According to r²SCAN+rVV10, C16H20N10O8Zn (space group P-1) has an elastic stiffness constant C11 of 16.5 GPa, an elastic stiffness constant C12 of 11.1 GPa, an elastic stiffness constant C13 of 12.1 GPa, an elastic stiffness constant C22 of 35.5 GPa, an elastic stiffness constant C23 of 17.1 GPa and an elastic stiffness constant C33 of 39.7 GPa.
At the DFT (r2SCAN) level, Ga3ZnSc3 (space group C2/m) shows an elastic stiffness constant C44 of 75.0 GPa, an elastic stiffness constant C55 of 55.2 GPa, an elastic stiffness constant C66 of 59.1 GPa, an elastic stiffness constant C15 of 6.6 GPa, an elastic stiffness constant C25 of -0.7 GPa and an elastic stiffness constant C35 of 3.8 GPa.
According to r²SCAN+rVV10, Y2RhBi (space group P21/m) has an elastic stiffness constant C44 of 46.9 GPa, an elastic stiffness constant C55 of 32.9 GPa, an elastic stiffness constant C66 of 51.2 GPa, an elastic stiffness constant C15 of -11.8 GPa, an elastic stiffness constant C25 of 0.6 GPa and an elastic stiffness constant C35 of 11.7 GPa.
At the r²SCAN+U+rVV10 level, CrI3 (space group C2/m) shows an elastic stiffness constant C44 of 5.9 GPa, an elastic stiffness constant C55 of 6.1 GPa, an elastic stiffness constant C66 of 18.0 GPa, an elastic stiffness constant C15 of 0.1 GPa, an elastic stiffness constant C25 of -1.1 GPa and an elastic stiffness constant C35 of -0.4 GPa.
According to DFT (r2SCAN), hafnium sulfate (space group Pnma) has an elastic stiffness constant C11 of 145 GPa, an elastic stiffness constant C12 of 59.0 GPa, an elastic stiffness constant C13 of 58.8 GPa, an elastic stiffness constant C22 of 166 GPa, an elastic stiffness constant C23 of 54.2 GPa and an elastic stiffness constant C33 of 135 GPa.
At the DFT (r2SCAN) level, VBiSe2 (space group C2) shows an elastic stiffness constant C11 of 171 GPa, an elastic stiffness constant C12 of 35.5 GPa, an elastic stiffness constant C13 of 34.8 GPa, an elastic stiffness constant C22 of 93.8 GPa, an elastic stiffness constant C23 of 43.6 GPa and an elastic stiffness constant C33 of 95.8 GPa.
At the r²SCAN+rVV10 level, C13H18N2O4 (space group Cc) shows an elastic stiffness constant C11 of 11.8 GPa, an elastic stiffness constant C12 of 9.0 GPa, an elastic stiffness constant C13 of 11.4 GPa, an elastic stiffness constant C22 of 24.1 GPa, an elastic stiffness constant C23 of 9.0 GPa and an elastic stiffness constant C33 of 29.5 GPa.
At the DFT (r2SCAN) level, Y2NiGa3 (space group Pmm2) shows an elastic stiffness constant C11 of 98.3 GPa, an elastic stiffness constant C12 of 64.8 GPa, an elastic stiffness constant C13 of 51.7 GPa, an elastic stiffness constant C22 of 170 GPa, an elastic stiffness constant C23 of 62.0 GPa and an elastic stiffness constant C33 of 191 GPa.
At the r²SCAN+rVV10 level, ordered BaSb0.5As0.5 (space group Cm) shows an elastic stiffness constant C46 of -4.7 GPa.
According to DFT (r2SCAN), PdCuCa2N2 (space group Pmmm) has an elastic stiffness constant C11 of 236 GPa, an elastic stiffness constant C12 of 67.1 GPa, an elastic stiffness constant C13 of 44.3 GPa, an elastic stiffness constant C22 of 319 GPa, an elastic stiffness constant C23 of 50.4 GPa and an elastic stiffness constant C33 of 128 GPa.
At the r²SCAN+rVV10 level, Sb2S3 (space group R-3m) shows an elastic stiffness constant C11 of 101 GPa, an elastic stiffness constant C12 of 31.2 GPa, an elastic stiffness constant C13 of 18.3 GPa, an elastic stiffness constant C33 of 37.7 GPa, an elastic stiffness constant C44 of 17.0 GPa and an elastic stiffness constant C14 of -8.0 GPa.
According to r²SCAN+rVV10, tetragonal TlSe (space group I4/mcm) has an elastic stiffness constant C11 of 47.6 GPa, an elastic stiffness constant C12 of 19.2 GPa, an elastic stiffness constant C13 of 18.6 GPa, an elastic stiffness constant C33 of 74.7 GPa, an elastic stiffness constant C44 of 13.5 GPa and an elastic stiffness constant C66 of 13.6 GPa.
According to DFT (r2SCAN), Zn4Ag2Sc3 (space group C2/m) has an elastic stiffness constant C46 of -12.5 GPa.
According to DFT (r2SCAN), calcium borohydride borate (space group Cmc2_1) has an elastic stiffness constant C44 of 20.8 GPa, an elastic stiffness constant C55 of 23.1 GPa and an elastic stiffness constant C66 of 25.3 GPa.
According to DFT (r2SCAN), IrRh2Ni4Co (space group P2/m) has an elastic stiffness constant C46 of 35.3 GPa.
At the DFT (r2SCAN) level, ordered YAu2In0.5Al1.5 (space group P-4m2) shows an elastic stiffness constant C11 of 145 GPa, an elastic stiffness constant C12 of 73.5 GPa, an elastic stiffness constant C13 of 97.2 GPa, an elastic stiffness constant C33 of 145 GPa, an elastic stiffness constant C44 of 37.5 GPa and an elastic stiffness constant C66 of 33.1 GPa.